Simulation summary

At the r2SCAN level, Ti2PdAg [Fm-3m] (remark: without LO-TO splitting) shows a highest-frequency Γ mode without LO–TO splitting of 206 cm^-1.
According to r2SCAN, the 119Sn Mössbauer effect in Sr2PtSn3 [Fmmm] has an average isomer shift relative to CaSnO3 or SnO2 of 1.94 mm/s.